Computed values

MgCeSn [I4/mmm], +1% biaxial strain in the (100) plane
functional: PBEsol
softest optical mode frequency at q = 0 (negative if unstable): 60.14 cm^-1

MgPt$_3$(SO$_4$)$_6$ [#146]
functional: r2SCAN
minimum sulfur–oxygen bond distance d$_{min}$: 1.45 Å
minimum platinum–oxygen bond distance d$_{min}$: 1.99 Å
minimum magnesium–oxygen bond distance d$_{min}$: 2.09 Å

Na$_2$FeCl$_4$ [#55]
functional: r²SCAN+U
atomic volume: 22.0 Å3/atom

CaNbNO$_2$ [#99]
functional: MACE-MPA-0 (machine-learned potential)
atomic volume: 13.9 Å3/atom